Computed values

Ir₇Co [I4/mmm] by HSE06 hybrid DFT → net moment per formula unit 0.00 μB
Co₂RuO₄ [Imma] by HSE03 (remark: other calculations of this phase find no net moment) → magnetic moment 2.75 μB per formula unit
WGe₂ [Pnma] by revTPSS → net moment 0.00 μB/formula unit
Mn5Ni2Zn2Al [C2/m] by r2SCAN meta-GGA → total spin moment 20.31 μB/formula unit
CuP2MoSe6 [C2] by MVS (remark: another spin order may be lower) → net moment per formula unit 3.0 μB
MnGaAl [Amm2] by r2SCAN meta-GGA (remark: other calculations of this phase find no net moment) → total spin moment 1.96 μB/formula unit
C₁₆H₁₂MnN₂O₄ [P-1] by r²SCAN+rVV10 → total magnetic moment 0.00 μB/formula unit
BiCu₃Se₄ [I-42m] by HSE06 hybrid DFT → magnetic moment 0.00 μB/formula unit
MgZrAs₂Se₆ [P-1] by r²SCAN+rVV10 → magnetic moment per formula unit 0.00 μB
TaRhAuMn [I-4m2] by PBEsol+SOC → magnetic moment 0.00 μB per formula unit
Li₂MnTiO₄ [Imma] by r²SCAN+U → total spin moment 0.00 μB/formula unit
TaMn2 [P63/mmc] by GGA-PBE (remark: in its own antiferromagnetic order) → total spin moment 0.00 μB per formula unit
Y₃O₄I [P4/mmm] by r2SCAN meta-GGA → net moment per formula unit 0.00 μB
ScPtAl [Pnma] by r2SCAN meta-GGA → total magnetic moment 0.00 μB/formula unit
LuVB₄ [P6/mmm] by r2SCAN meta-GGA → net moment per formula unit 0.00 μB
PrPt5 [P6/mmm] by r2SCAN meta-GGA (remark: 4f moments left out) → net moment m per formula unit 0.00 μ_B